compound  space group  system  functional  remark  result
SrZn2GaSi  I4mm  +1.6% uniaxial strain along [100]  MACE-MPA-0 (machine-learned potential)  -  E_strained − E_unstrained 1.348 meV atom⁻¹; σ (uniaxial, tension positive) 1.333 GPa
Hf2Zr6Pd3Ag  P4/mmm  -  r2SCAN meta-GGA  -  volume 20 A^3/atom
monoclinic C11H11N3O  P21  -  HSE06 hybrid DFT  -  computed VBM–CBM gap 3.1 eV
orthorhombic La3Ni3Zn  Cmcm  -  r2SCAN meta-GGA  -  bulk elastic modulus 70 GPa
tetragonal CdZnGaAl2  I4mm  -  r2SCAN meta-GGA  -  ρλ figure of merit for c-axis transport 28.62 10⁻¹⁶ Ω m²
YMg2Ge  P4/mmm  -  r2SCAN meta-GGA  -  interband ε2 at 0.5 eV 18; interband ε2 at 0.75 eV 19; interband ε2 at 1 eV 19; interband ε2 at 1.25 eV 17; interband ε2 at 1.5 eV 15; interband ε2 at 2 eV 20
Re(0001) coating on Ta-terminated ε-Fe2N-structured Ta2N(0001)  -  -  r²SCAN+rVV10  -  separation work 6.04 J m-2; effective work of adhesion min(W_sep, 2γ_metal) 6.04 J m-2; equilibrium contact angle 28 deg; interfacial spacing d 2.19 Å
cinnabar-type HgSe  P3221  -  r²SCAN and r²SCAN+rVV10  signs depend on the cell's orientation  clamped-ion electro-optic coefficient r11 1.51 pm/V; clamped-ion electro-optic coefficient r41 0.00 pm/V